Ba3Sr3As4P2 (space group P-62m, #189) was studied in r2SCAN+rVV10 and r2SCAN, where its longitudinal e_max equals 0.06 C/m2, its largest longitudinal piezoelectric charge coefficient equals 1.4 pC/N, its max. shear d coefficient equals 2.9 pC/N, its hydrostatic piezoelectric strain coefficient (magnitude) equals 0.0 pC/N, its largest longitudinal open-circuit electric field per unit uniaxial stress equals 16.1 mV m/N and its largest electromechanical coupling k_t² equals 0.1 %.

Er2Be2GeO7 (space group P-421m, #113) was studied in r2SCAN meta-GGA, where its longitudinal e_max equals 0.30 C/m2, its largest longitudinal piezoelectric charge coefficient equals 1.8 pC/N, its max. shear d coefficient equals 3.7 pC/N, its hydrostatic piezoelectric strain coefficient (magnitude) equals 0.0 pC/N, its largest longitudinal open-circuit electric field per unit uniaxial stress equals 16.2 mV m/N and its largest electromechanical coupling k_t² equals 0.3 %.

Ba2LaInS5 (space group Cmc21, #36) was studied in r2SCAN+rVV10 and r2SCAN, where its longitudinal e_max equals 0.35 C/m2, its largest longitudinal piezoelectric charge coefficient equals 12.2 pC/N, its max. shear d coefficient equals 25.9 pC/N, its hydrostatic piezoelectric strain coefficient (magnitude) equals 8.0 pC/N, its largest longitudinal open-circuit electric field per unit uniaxial stress equals 82.9 mV m/N and its largest electromechanical coupling k_t² equals 1.8 %.